Computed values

[PBEsol+DMFT] VSnS2Se2 [P-3m1]: largest long-lived d-shell local moment in the paramagnetic state = 0.826 μB, largest unscreened (instantaneous) d-shell local moment = 1.959 μB, quasiparticle mass enhancement factor m*/mb = 1.798